DFT results

r2SCAN+rVV10 gives graphite (C) [P63/mmc] a u_rms,∥c(C, 298 K) of 0.158 Å and a u_rms of C perpendicular to c at 298 K of 0.048 Å. DFT-r2SCAN gives MnFe3Rh4 intermetallic [P4/mmm, #123] a volume magnetization μ0M of 1.96 T and a spin polarization at the Fermi level of -50 %. DFT-r2SCAN gives scandium americium oxide (ScAm3O6) [R-3, #148] a me* (DOS) of 10 m_0, a conduction-band effective DOS at 300 K of 8.4e+20 cm^-3, an energy offset of the next same-spin conduction band of 0.00 eV, a separation between Ec↑ and Ec↓ of 1.54 eV, a hole effective mass of 9.9 m_0 and a hole DOS mass mdh of 12 m_0. r2SCAN with HSE06 band edges gives a magnesium dopant on a lutetium site in X1-lutetium monosilicate (atomic position 4e: 0.03, 0.12, 0.23) (remark: further charges may be stable) a trap level Et − Ev (0/1-) of 0.98 eV and a trap depth Ec − Et (0/1-) of 5.37 eV. r2SCAN+rVV10 gives a-Sn-Si-In-O (cation ratio Sn:Si:In = 56:23:21) (remark: a learned potential made the glass) a specific mass of 5.68 g/cc. DFT-r2SCAN predicts that BiMnS2Br [C2/m] has an elastic tensor component C46 of 7.2 GPa. DFT-r2SCAN predicts that a neutral tantalum vacancy in sigma-phase Ta2Al (Wyckoff 8j, x = 0.18, y = 0.18, z = 0.25, tantalum-rich growth) has a formation energy of 3.0 eV. DFT-r2SCAN predicts that erbium iron germanide (Er3Fe2Ge3) [Cmcm, #63] has a mean Bader atomic volume of erbium of 16.7 Å³, a mean Bader atomic volume of iron of 16.1 Å³ and a mean Bader atomic volume of germanium of 23.5 Å³. DFT-PBEsol predicts that zirconium titanium oxide (Zr3TiO8) [P-43m, #215] (under biaxial strain of +2.4% in the (001) plane) has a calculated Eg^dir of 3.320 eV. DFT-r2SCAN gives silver copper indium sulfide (AgCuIn2S4) [I-4, #82] a S-site Vzz of -6.95 ×10²¹ V/m², an electric field gradient asymmetry η at the sulfur nucleus of 0.69, an absolute value of the nuclear quadrupole coupling constant of sulfur of 11.7 MHz and a highest NQR transition frequency for S of 6.28 MHz. r2SCAN+rVV10 gives barium gold scandium selenide (BaAuScSe3) [P21/m, #11] an occupied Se 4p band center relative to the valence band maximum of -2.89 eV. DFT-r2SCAN predicts that LiIrSb [P4/nmm] has an unscreened Drude plasma frequency ħω_p of 4.11 eV, a smallest principal Drude plasma energy ħω_p of 3.19 eV, a lowest bulk plasmon energy of 19.52 eV, an opaque-surface solar absorptance α_sol of 55 %, a visible light transmittance of a 10 nm film of 28 % and a width of the hyperbolic frequency range of 0.00 eV. r2SCAN+D3(BJ) predicts that Sr4CaO5 [I4/m] has a ΔHf of -3.1 eV per atom. DFT-r2SCAN gives BaTi4O9 (BT4) [Pmmn, #59] a valence band edge slope dE_v/dT at 300 K with fixed lattice parameters of 0.47 meV/K, a ZPR_v at fixed lattice constants of 362 meV and an electron–phonon renormalisation of the valence band maximum at 300 K with fixed lattice parameters of 437 meV. DFT-r2SCAN gives Sc2MgRh4Ga intermetallic [P4/mmm, #123] an ε2 at 0.5 eV excluding the intraband (Drude) term of 52, an ε2 at 0.75 eV excluding the intraband (Drude) term of 43, an ε2 at 1 eV excluding the intraband (Drude) term of 36, an ε2 at 1.25 eV excluding the intraband (Drude) term of 33, an ε2 at 1.5 eV excluding the intraband (Drude) term of 26 and an ε2 at 2 eV excluding the intraband (Drude) term of 15. AMSET (on r2SCAN's bands) predicts that SiAsSe [Pnna, #52] has an electron drift mobility in the photodiode of 17.0 cm2/V·s and a photodiode hole mobility μh of 9.8 cm2/V·s. DFT-r2SCAN predicts that MgCoIn2 intermetallic [Cmcm, #63] has an elastic tensor component C44 of 32.4 GPa, an elastic tensor component C55 of 68.0 GPa and an elastic tensor component C66 of 47.7 GPa. DFT-r2SCAN gives BaCuSn2 [Cmmm] a worst-axis ρ0λ of 39.2 ×10⁻¹⁶ Ω m². r2SCAN+U gives MnO(SO4) [Pnma] an E_hull of 118 meV/atom and a volumetric mass density of 3.65 g/cc. rev-vdW-DF2 predicts that indium tin selenide (In2SnSe4) [Cccm, #66] has a ΔHf of -0.5 eV per atom. DFT-r2SCAN gives a (001) slab of bismuth palladium oxide (Bi2PdO4) [P4/ncc, #130] (PdO4-terminated, with 4 Bi beneath) a vertical relaxation of surface oxygen (negative towards the centre of the slab) of -0.20 Å and a vertical relaxation of surface palladium (negative towards the centre of the slab) of -0.08 Å. DFT-r2SCAN gives a neutral boron vacancy in BaB4O7 (barium tetraborate) [Pnma, #62] (8d site (0.16, 0.0, 0.72), B-rich conditions) a formation energy without structural relaxation of 11.60 eV and a net moment change of 1 μB. DFT-r2SCAN gives NaReO4 (sodium rhenate(VII)) [I41/a, #88] an ion-clamped dielectric constant of 2.93, a lattice contribution to the static dielectric constant of 4.17, a refractive index n of 1.71, a Δn of 0.068, an optical reflectivity at photon energies below Eg of 0.069 and an electronic polarizability αe of 7.73 Å³ per formula unit. DFT-r2SCAN predicts that the (11-20) surface of Mn3CuGa2 [P-3m1] has a work function of 4.5 eV. DFT-PBEsol gives Rh5Co intermetallic [P4/mmm, #123] (at a pressure of 1.5 GPa) a ΔV/V of -0.527 %. DFT-r2SCAN gives LaNi2Zn9 intermetallic [I41/amd, #141] a modulus of rigidity of 44.9 GPa, a modulus of elasticity in tension of 118 GPa, a Poisson's ratio ν of 0.31, a volumetric mass density of 7.79 g/cc, a B of 103 GPa and a universal anisotropy index (5G_V/GR + KV/KR − 6) of 0.27. DFT-r2SCAN gives the (101) surface of Cs4Au4InBi [I-4] a surface energy of 0.2 J/m2. DFT-r2SCAN gives Ag2Sb2S5 [P-1, #2] a mean Bader atomic volume of silver of 22.0 Å³, a mean Bader atomic volume of antimony of 22.5 Å³ and a mean Bader atomic volume of sulfur of 26.2 Å³. r2SCAN+rVV10 gives skutterudite EuOs4Sb12 a Eu 5d partial density of states at the Fermi level per eV per Eu atom of 0.18, a Eu 4f partial density of states at the Fermi level per eV per Eu atom of 1.15, an Os 5d partial density of states at the Fermi level per eV per Os atom of 1.10, a Sb 5s partial density of states at the Fermi level per eV per Sb atom of 0.017 and a Sb 5p partial density of states at the Fermi level per eV per Sb atom of 0.56. DFT-PBEsol predicts that In4NP2As [Pm, #6] ((100) plane strained biaxially by -3%, remaining dimensions unchanged) has an E(ε) − E(0) of 24.39 meV/atom and a ⟨σ∥⟩ (tension positive) of -5.873 GPa. DFT-r2SCAN predicts that Co5Ru intermetallic [Amm2, #38] has a volumetric mass density of 9.72 g/cc. DFT-r2SCAN gives RhPtBi2 intermetallic [P-3m1, #164] a Re εr at 633 nm wavelength of -12 and an imaginary dielectric function ε2(633 nm) of 18.